Simulation summary

According to DFT-r2SCAN, Ba2Sc2O5 (Pbam) has an unsigned quadrupole coupling constant (QCC) of Sc of 25.3 MHz and a frequency of the uppermost Sc NQR line of 5.42 MHz.

At the DFT-r2SCAN level, Sr3GaRhO6 (R-3c) shows an unsigned quadrupole coupling constant (QCC) of Ga of 16.5 MHz, a frequency of the uppermost Ga NQR line of 8.24 MHz, a zz component of the Rh electric-field-gradient tensor in its principal axis system of 2.98 ×10²¹ V/m², a (V_xx − V_yy)/V_zz at the Rh site of 0.00, a zz component of the O electric-field-gradient tensor in its principal axis system of -6.41 ×10²¹ V/m² and a (V_xx − V_yy)/V_zz at the O site of 0.77.

According to DFT-r2SCAN, Sc2CoAl8 (P4/mmm, #123) has an unsigned quadrupole coupling constant (QCC) of Co of 10.5 MHz and a frequency of the uppermost Co NQR line of 2.25 MHz.

At the r2SCAN+rVV10 level, CsMgAuS2 (Cmme, #67) shows an unsigned quadrupole coupling constant (QCC) of Mg of 6.58 MHz, a frequency of the uppermost Mg NQR line of 1.96 MHz, a zz component of the S electric-field-gradient tensor in its principal axis system of 8.46 ×10²¹ V/m², a (V_xx − V_yy)/V_zz at the S site of 0.13, an unsigned quadrupole coupling constant (QCC) of S of 14.2 MHz and a frequency of the uppermost S NQR line of 7.12 MHz.

According to DFT-r2SCAN, MnNi6Ge (P4/mmm) has an unsigned quadrupole coupling constant (QCC) of Ge of 3.83 MHz and a frequency of the uppermost Ge NQR line of 0.638 MHz.

According to DFT-r2SCAN, SrPd2GaAs (P4/nmm) has an unsigned quadrupole coupling constant (QCC) of Ga of 5.17 MHz, a frequency of the uppermost Ga NQR line of 2.59 MHz, a zz component of the As electric-field-gradient tensor in its principal axis system of 4.30 ×10²¹ V/m², a (V_xx − V_yy)/V_zz at the As site of 0.00, an unsigned quadrupole coupling constant (QCC) of As of 32.3 MHz and a frequency of the uppermost As NQR line of 16.2 MHz.

At the DFT-r2SCAN level, Ni2Au2In (Imma, #74) shows an unsigned quadrupole coupling constant (QCC) of In of 206 MHz and a frequency of the uppermost In NQR line of 32.4 MHz.

At the DFT-r2SCAN level, ZnGaAl4 (Cmcm, #63) shows an unsigned quadrupole coupling constant (QCC) of Ga of 16.7 MHz and a frequency of the uppermost Ga NQR line of 8.48 MHz.